cubic Ir2ZnGe [Fm-3m, cubic]
functional: DFT (PBEsol)
bulk modulus B: 246 GPa

NaCuO2 [P21/c]
functional: r2SCAN+U+rVV10
bulk modulus B: 81 GPa

rhombohedral LaY4Al2 [R-3m, rhombohedral]
functional: DFT (r2SCAN)
bulk modulus B: 49 GPa

cubic La2ZnSe4 [Fd-3m, cubic]
functional: r2SCAN+rVV10
bulk modulus B: 55 GPa

orthorhombic AlRuGa [Pmmm, orthorhombic]
functional: DFT (PBEsol)
bulk modulus B: 144 GPa

ScVSbO6 [C2/c]
functional: r2SCAN+U
bulk modulus B: 177 GPa

tetragonal AgCuIn2Se4 [I-42m, tetragonal]
functional: r2SCAN+rVV10
bulk modulus B: 60 GPa

orthorhombic TlNa2Bi [Pmmn, orthorhombic]
functional: PET-MAD-S 1.6 (machine-learned potential)
bulk modulus B: 20 GPa

trigonal In2Ga2SSe3 [P3m1, trigonal]
functional: rVV10
bulk modulus B: 30 GPa

rhombohedral Mn3VS6 [R3, rhombohedral]
functional: DFT (r2SCAN)
bulk modulus B: 90 GPa

orthorhombic Pd2B [Pnnm, orthorhombic]
functional: DFT (r2SCAN)
bulk modulus B: 186 GPa

KBe4As2P [C2/m]
functional: SevenNet-0 (machine-learned potential)
bulk modulus B: 44 GPa